Calculations on the Sc-Ru-Ga compound Sc2Ru4Ga3 [C2/m, #12] with r2SCAN yield a Fermi-level DOS projected onto Sc 3d orbitals (per eV per Sc atom) of 0.29, a Fermi-level DOS projected onto Ru 4d orbitals (per eV per Ru atom) of 0.44, a Fermi-level DOS projected onto Ga 4s orbitals (per eV per Ga atom) of 0.025 and a Fermi-level DOS projected onto Ga 4p orbitals (per eV per Ga atom) of 0.18. With r2SCAN+rVV10, we obtain for Ba6Si2I3Br [C2/m, #12] a Fermi-level DOS projected onto Ba 5d orbitals (per eV per Ba atom) of 0.15, a Fermi-level DOS projected onto Si 3p orbitals (per eV per Si atom) of 0.43, a Fermi-level DOS projected onto I 5p orbitals (per eV per I atom) of 0.005 and a Fermi-level DOS projected onto Br 4p orbitals (per eV per Br atom) of 0.001. Calculations on ZrTi2Ni2Pd2As4 [Pm, #6] with r2SCAN yield a Fermi-level DOS projected onto Zr 4d orbitals (per eV per Zr atom) of 0.18, a Fermi-level DOS projected onto Ti 3d orbitals (per eV per Ti atom) of 0.29, a Fermi-level DOS projected onto Ni 3d orbitals (per eV per Ni atom) of 0.14, a Fermi-level DOS projected onto Pd 4d orbitals (per eV per Pd atom) of 0.060, a Fermi-level DOS projected onto As 4s orbitals (per eV per As atom) of 0.003 and a Fermi-level DOS projected onto As 4p orbitals (per eV per As atom) of 0.060. Calculations on the La-Y-Bi compound La3YBi5 [P63/mcm, #193] with r2SCAN+rVV10 yield a Fermi-level DOS projected onto La 5d orbitals (per eV per La atom) of 0.18, a Fermi-level DOS projected onto La 4f orbitals (per eV per La atom) of 0.086, a Fermi-level DOS projected onto Y 4d orbitals (per eV per Y atom) of 0.28, a Fermi-level DOS projected onto Bi 6s orbitals (per eV per Bi atom) of 0.012 and a Fermi-level DOS projected onto Bi 6p orbitals (per eV per Bi atom) of 0.41. With r2SCAN+rVV10, we obtain for La8AsSe3S4 [R-3m] a Fermi-level DOS projected onto La 5d orbitals (per eV per La atom) of 0.70, a Fermi-level DOS projected onto La 4f orbitals (per eV per La atom) of 0.16, a Fermi-level DOS projected onto As 4s orbitals (per eV per As atom) of 0.002, a Fermi-level DOS projected onto As 4p orbitals (per eV per As atom) of 0.10, a Fermi-level DOS projected onto Se 4p orbitals (per eV per Se atom) of 0.065 and a Fermi-level DOS projected onto S 3p orbitals (per eV per S atom) of 0.046. Calculations on the La-Au-Sn compound LaAuSn [P63/mmc, #194] with r2SCAN yield a Fermi-level DOS projected onto La 5d orbitals (per eV per La atom) of 0.47, a Fermi-level DOS projected onto La 4f orbitals (per eV per La atom) of 0.029, a Fermi-level DOS projected onto Au 5d orbitals (per eV per Au atom) of 0.034, a Fermi-level DOS projected onto Sn 5s orbitals (per eV per Sn atom) of 0.005 and a Fermi-level DOS projected onto Sn 5p orbitals (per eV per Sn atom) of 0.066. Calculations on the Sc-Hf-Ir compound ScHfIr6 [P4/mmm, #123] with r2SCAN yield a Fermi-level DOS projected onto Sc 3d orbitals (per eV per Sc atom) of 0.58, a Fermi-level DOS projected onto Hf 5d orbitals (per eV per Hf atom) of 0.61 and a Fermi-level DOS projected onto Ir 5d orbitals (per eV per Ir atom) of 0.90. With r2SCAN, we obtain for the Fe-Co-Ni compound FeCo2Ni9 [P4/mmm, #123] a Fermi-level DOS projected onto Fe 3d orbitals (per eV per Fe atom) of 0.35, a Fermi-level DOS projected onto Co 3d orbitals (per eV per Co atom) of 0.98 and a Fermi-level DOS projected onto Ni 3d orbitals (per eV per Ni atom) of 0.74. With r2SCAN, we obtain for AmOCl [P4/nmm] a Fermi-level DOS projected onto Am 6d orbitals (per eV per Am atom) of 0.048, a Fermi-level DOS projected onto Am 5f orbitals (per eV per Am atom) of 0.82, a Fermi-level DOS projected onto O 2p orbitals (per eV per O atom) of 0.10 and a Fermi-level DOS projected onto Cl 3p orbitals (per eV per Cl atom) of 0.016. With r2SCAN, we obtain for the Fe-Ni-Pd compound FeNi5Pd2 [I4/mmm, #139] a Fermi-level DOS projected onto Fe 3d orbitals (per eV per Fe atom) of 0.15, a Fermi-level DOS projected onto Ni 3d orbitals (per eV per Ni atom) of 0.63 and a Fermi-level DOS projected onto Pd 4d orbitals (per eV per Pd atom) of 0.44. Calculations on the Sc-Co-Zn compound Sc3Co8Zn [R3m, #160] with r2SCAN yield a Fermi-level DOS projected onto Sc 3d orbitals (per eV per Sc atom) of 0.46, a Fermi-level DOS projected onto Co 3d orbitals (per eV per Co atom) of 1.07 and a Fermi-level DOS projected onto Zn 3d orbitals (per eV per Zn atom) of 0.011. With r2SCAN, we obtain for the Sc-Pd-Ag compound Sc3Pd2Ag4 [C2/c, #15] a Fermi-level DOS projected onto Sc 3d orbitals (per eV per Sc atom) of 0.90, a Fermi-level DOS projected onto Pd 4d orbitals (per eV per Pd atom) of 0.12 and a Fermi-level DOS projected onto Ag 4d orbitals (per eV per Ag atom) of 0.050. Calculations on platinum thallium phosphide (Pt5TlP) [P4/mmm, #123] with r2SCAN yield a Fermi-level DOS projected onto Pt 5d orbitals (per eV per Pt atom) of 0.18, a Fermi-level DOS projected onto Tl 6s orbitals (per eV per Tl atom) of 0.064, a Fermi-level DOS projected onto Tl 6p orbitals (per eV per Tl atom) of 0.12 and a Fermi-level DOS projected onto P 3p orbitals (per eV per P atom) of 0.082. Calculations on manganese cobalt phosphide (MnCoP6) [C2/m, #12] with r2SCAN yield a Fermi-level DOS projected onto Mn 3d orbitals (per eV per Mn atom) of 1.39, a Fermi-level DOS projected onto Co 3d orbitals (per eV per Co atom) of 0.15 and a Fermi-level DOS projected onto P 3p orbitals (per eV per P atom) of 0.11. With r2SCAN, we obtain for strontium nickel boride (SrNi4B) [P6/mmm, #191] a Fermi-level DOS projected onto Sr 4d orbitals (per eV per Sr atom) of 0.14, a Fermi-level DOS projected onto Ni 3d orbitals (per eV per Ni atom) of 0.59 and a Fermi-level DOS projected onto B 2p orbitals (per eV per B atom) of 0.18. With r2SCAN, we obtain for praseodymium vanadium germanide (PrVGe3) [P63/mmc, #194] a Fermi-level DOS projected onto Pr 5d orbitals (per eV per Pr atom) of 0.057, a Fermi-level DOS projected onto V 3d orbitals (per eV per V atom) of 0.45, a Fermi-level DOS projected onto Ge 4s orbitals (per eV per Ge atom) of 0.002 and a Fermi-level DOS projected onto Ge 4p orbitals (per eV per Ge atom) of 0.059.